Computed values

- CaPt<sub>2</sub>GeSi in P4/nmm: HISS conventional cell volume 178.8 Å³, number of atoms in the cell 10
- CsMgBi in P213: r²SCAN cell volume (12 atoms) 509.3 Å³
- Ni<sub>4</sub>GeSi<sub>3</sub> in P2<sub>1</sub>: GGA-PBE cell volume V 203.0 Å³, number of formula units Z 2, volume per atom 12.69 Å³
- Zr<sub>2</sub>FeN in P6<sub>3</sub>/mmc: LDA cell volume (Z = 2) 110.9 Å³
- half-Heusler MnRhSb: GGA-PBEsol volume of the unit cell 216.6 Å³, number of atoms in the cell 12
- KNaInAlF6 in F-43m: r2SCAN+rVV10 volume of the conventional unit cell (40 atoms) 540.4 Å³, volume per atom 13.51 Å³
- Au4Ag4Ge in I4/mmm: HSE volume of the conventional unit cell (Z = 2) 316.6 Å³
- NiPd3Pt4Bi8 in P-3m1: PET-OMat-S (machine-learned potential) cell volume V 368.4 Å³, number of formula units Z 1
- delta-HAlO<sub>2</sub> in Pmn2<sub>1</sub>: MACE-MPA-0 (machine-learned potential) volume of the unit cell 58.36 Å³, number of formula units Z 2
- TaCo3Ga2 in P-3m1: r2SCAN+rVV10 cell volume 74.40 Å³, number of atoms in the cell 6
- TaPtGe in P2<sub>1</sub>/m: HSE conventional cell volume (6 atoms) 96.36 Å³
- Bi<sub>2</sub>NpMoO<sub>8</sub> in C2/m: r2SCAN+U unit cell volume 357.8 Å³, number of atoms in the cell 24, volume per atom 14.91 Å³